Calculated properties

Q: What does r2SCAN+rVV10 give for NaLi3I4 [Pca21]?
A: The energy relative to competing phases is 28 meV/atom.

Task: estimate the r2SCAN+rVV10 result for Ba2Ca(O2)3 [C2/c].
Answer: energy relative to competing phases 33 meV/atom

Task: estimate the r2SCAN result for Ca4O5Sr [I4/m].
Answer: energy relative to competing phases 24 meV/atom

Q: What does r2SCAN+rVV10 give for Bi2MgNi2Zr [I-42d]?
A: The energy relative to competing phases is -49 meV/atom.

Q: What does rev-vdW-DF2 give for CNNbO3 [P21]?
A: The energy relative to competing phases is 155 meV/atom.

Q: What does r2SCAN give for Li10O15Si2Ti3 [Cmc21]?
A: The energy relative to competing phases is 48 meV/atom and the cohesive energy E_c is 5.49 eV per atom.

Task: estimate the r2SCAN result for B7PRu8 [Pmm2].
Answer: energy relative to competing phases 31 meV/atom and D(E_F) 0.30 per eV per atom

Q: What does r2SCAN give for O8Rh2SbTa [Imm2]?
A: The energy relative to competing phases is 53 meV/atom.

Task: estimate the r2SCAN result for ZrZnIn2 [P4/mmm].
Answer: energy relative to competing phases 5 meV/atom and D(E_F) 0.24 per eV per atom

Q: What does r2SCAN give for KO8S2Sc [P-3]?
A: The energy relative to competing phases is -20 meV/atom.

Task: estimate the r2SCAN+rVV10 result for RaSrMg2S4 [Cm].
Answer: energy relative to competing phases 59 meV/atom

Task: estimate the r2SCAN result for FeNa2O4 [Cmcm].
Answer: energy relative to competing phases -6 meV/atom

Task: estimate the r2SCAN result for PRuSe [P21/c].
Answer: energy relative to competing phases -88 meV/atom

Task: estimate the r2SCAN+rVV10 result for YTe5 [P4/nmm].
Answer: energy relative to competing phases 50 meV/atom and D(E_F) 0.38 per eV per atom

Q: What does r2SCAN+U+rVV10 give for F3W [Pm-3m]?
A: The energy relative to competing phases is 57 meV/atom.

Q: What does PBE give for Nb3IrB3 [Cmcm]?
A: The energy relative to competing phases is 36 meV/atom.

Q: What does r2SCAN+rVV10 give for Ga4P4Se3S13 [P1]?
A: The energy relative to competing phases is 11 meV/atom.

Task: estimate the r2SCAN result for CaZr(BO3)2 [R-3c].
Answer: energy relative to competing phases 21 meV/atom

Q: What does r2SCAN+rVV10 give for KPS2Sc2 [R-3m]?
A: The energy relative to competing phases is 35 meV/atom.

Task: estimate the HSE06 result for Ag3F2 [I4/mmm].
Answer: energy relative to competing phases 21 meV/atom

Task: estimate the r2SCAN+U result for BaMnTc2O6 [P42mc].
Answer: energy relative to competing phases 86 meV/atom

Q: What does r2SCAN+U give for CoFO [Pmn21]?
A: The energy relative to competing phases is 89 meV/atom.

Q: What does r2SCAN give for LiCu2AuF8 [P-1]?
A: The energy relative to competing phases is 20 meV/atom.

Q: What does r2SCAN+rVV10 give for CsLaO6Tc2 [Fm-3m]?
A: The energy relative to competing phases is 115 meV/atom.